Calculated properties

Ag₂VO₆As (P1̄), O-site F (F(O)), 2i site, fractional coordinates 0.17, 1.0, 0.26, growth regime where this defect forms most readily | r²SCAN with HSE06 band edges | formation energy with Fermi level in mid gap: 0.82 eV
LiC₂O₂ (C2/m), Li vacancy (V(Li)), Δμ at the growth limit of lowest defect ΔHf | r²SCAN with HSE06 band edges (remark: further charges may be stable) | formation energy with Fermi level in mid gap: 0.64 eV
CdCu₂GeSe₃S (Cm), Cd-site Li (Li(Cd)), Δμ at the growth limit of lowest defect ΔHf | r²SCAN with HSE06 band edges | formation energy with Fermi level in mid gap: 0.18 eV
MgZnSe2 (Pna21), Zn on Se's site, site 4a at 0.07 0.62 0.37, in the growth that favours it most | r²SCAN+rVV10 with HSE06 band edges (remark: further charges may be stable) | formation energy with Fermi level in mid gap: 3.03 eV
zinc aluminate spinel (Fd3̄m), interstitial H atom (Hᵢ), Δμ at the growth limit of lowest defect ΔHf | r²SCAN with HSE06 band edges | formation energy with Fermi level in mid gap: 2.00 eV
diarsenic triselenide (Pnma), Se-site Br (Br(Se)), 4c position, (x, y, z) = (0.37, 0.25, 0.56), growth chemical potentials minimizing the defect's E_form | r²SCAN+rVV10 with HSE06 band edges (remark: The perfect crystal gains by a distortion that a defect or a carrier set off in another calculation, so it is probably unstable at 0 K, and these numbers are for the undistorted form) | formation energy with Fermi level in mid gap: 0.57 eV
Y2MgSe4 (Fd-3m), Se vacancy, in the growth that favours it most | r²SCAN+rVV10 with HSE06 band edges (remark: further charges may be stable) | formation energy with Fermi level in mid gap: 0.73 eV
Sn₂BeMgAs₄ (I4̄), Be vacancy (V(Be)), Δμ at the growth limit of lowest defect ΔHf | r²SCAN+rVV10 with HSE06 band edges | formation energy with Fermi level in mid gap: 1.32 eV
magnesium orthogermanate (Imma), O-site N (N(O)), 8i site, fractional coordinates 0.22, 0.25, 0.0, growth regime where this defect forms most readily | r²SCAN with HSE06 band edges (remark: further charges may be stable) | formation energy with Fermi level in mid gap: 3.09 eV
Zr₂N₂Se (P6₃/mmc), antisite N on the Se sublattice (N(Se)), Δμ at the growth limit of lowest defect ΔHf | r²SCAN with HSE06 band edges | formation energy with Fermi level in mid gap: 2.37 eV
beta-strontium carbodiimide (R3̄m), Sr-site La (La(Sr)), Δμ at the growth limit of lowest defect ΔHf | r²SCAN with HSE06 band edges (remark: further charges may be stable) | formation energy with Fermi level in mid gap: -0.48 eV
strontium thioaluminate (Fddd), S vacancy (V(S)), Wyckoff site 32h, x = 0.0, y = 0.25, z = 0.67, growth conditions giving the lowest defect formation energy | r²SCAN with HSE06 band edges (remark: further charges may be stable) | formation energy with Fermi level in mid gap: 1.77 eV
ZrCu₂Te₃ (C2/m), Te vacancy (V(Te)), 4i site, fractional coordinates 0.42, 0, 0.64, growth regime where this defect forms most readily | r²SCAN+rVV10 with HSE06 band edges (remark: further charges may be stable) | formation energy with Fermi level in mid gap: 2.88 eV
triclinic disilver dimolybdate, Mo-site Fe (Fe(Mo)), Wyckoff position 2i (0.33, 0.32, 0.75), chemical potentials set by the decomposition products | r²SCAN with HSE06 band edges | formation energy with Fermi level in mid gap: 2.07 eV
BiYO₄ (P2/c), native O interstitial (Oᵢ), in equilibrium with the competing phases the host would decompose into | r²SCAN with HSE06 band edges | formation energy with Fermi level in mid gap: 1.51 eV
MgCdTeSe (R3m), F on Te's site, in the growth that favours it most | r²SCAN+rVV10 with HSE06 band edges | formation energy with Fermi level in mid gap: 1.91 eV
TeO2 (C2/c), O vacancy, in the growth that favours it most | r²SCAN+rVV10 with HSE06 band edges | formation energy with Fermi level in mid gap: 1.31 eV
AgLaCaTe₃ (P2₁/m), Ca-site vanadium, Δμ at the growth limit of lowest defect ΔHf | r²SCAN+rVV10 with HSE06 band edges (remark: further charges may be stable) | formation energy with Fermi level in mid gap: 0.52 eV
Y5ScN6 (C2/m), Mg on Y's site, site 4g at 0 0.34 0, in the growth that favours it most | r²SCAN with HSE06 band edges | formation energy with Fermi level in mid gap: 1.23 eV
Zn₂TeSe (P4̄m2), antisite Se on the Te sublattice (Se(Te)), Δμ at the growth limit of lowest defect ΔHf | r²SCAN+rVV10 with HSE06 band edges | formation energy with Fermi level in mid gap: -0.07 eV
Ag₂LiPS₄ (I4̄2m), native Li interstitial (Liᵢ), Δμ at the growth limit of lowest defect ΔHf | r²SCAN with HSE06 band edges (remark: further charges may be stable) | formation energy with Fermi level in mid gap: 1.59 eV
ZrMgN₂ (I4₁/amd), antisite Zr on the Mg sublattice (Zr(Mg)), Δμ at the growth limit of lowest defect ΔHf | r²SCAN with HSE06 band edges (remark: further charges may be stable; Its formation energy is below zero at every Fermi level, so either the crystal takes up this defect in bulk, or a competing phase that would limit it isn't listed) | formation energy with Fermi level in mid gap: -1.91 eV
hafnium triselenide (P2₁/m), Se-site As (As(Se)), site 2e, (x, y, z) = (0.61, 0.25, 0.83), μ limit with the lowest defect E_form | r²SCAN+rVV10 with HSE06 band edges | formation energy with Fermi level in mid gap: 1.61 eV
AuAg₃Se₂ (I4₁32), Se-site F (F(Se)), Δμ at the growth limit of lowest defect ΔHf | r²SCAN with HSE06 band edges | formation energy with Fermi level in mid gap: 0.85 eV